The (101) surface of MnPt4Zn3 [I4/mmm] (ending in Zn over Pt, Zn, Pt and Mn and, on the other side, ending in Pt over Zn, Pt and Mn) was studied in r²SCAN, where its mean E_surf equals 1.94 J m⁻² and its average isotropic surface stress (positive = tensile) equals 1.7 N/m.
Within r²SCAN, the (001) facet of La3Ga2Sn3 intermetallic [Cmcm, orthorhombic] (outermost layer LaSn3, subsurface Ga and, on the other side, outermost layer Ga, subsurface 2 La) is found to have a mean E_surf of 1.06 J m⁻² and an average isotropic surface stress (positive = tensile) of 1.2 N/m.
Within r²SCAN, the (101) facet of yttrium cobalt nickel silicide YCoNiSi2 [I-4m2, tetragonal] (outermost layer half a layer of Y, subsurface Co and, on the other side, outermost layer half a layer of Y, subsurface Ni) is found to have a mean E_surf of 2.16 J m⁻² and an average isotropic surface stress (positive = tensile) of 0.7 N/m.
The (001) facet of yttrium ruthenium telluride Y7Ru2Te2 [Imm2, orthorhombic] (outermost layer Te, subsurface 2 Y (out of Y2Te) and 2 Y and, on the other side, outermost layer Te (out of Y2Te), subsurface 2 Y) was studied in r²SCAN, where its mean E_surf equals 0.88 J m⁻² and its average isotropic surface stress (positive = tensile) equals 1.4 N/m.